Task: estimate the HSE06 hybrid DFT result for layered perovskite KLaTiO4.
Answer: volume of the unit cell (Z = 2) 198.2 Å³

Q: What does r2SCAN+U+rVV10 give for Rb2MoBr6 (Fm-3m)?
A: The volume of the unit cell is 1143 Å³, the number of formula units Z is 4 and the volume per atom is 31.75 Å³.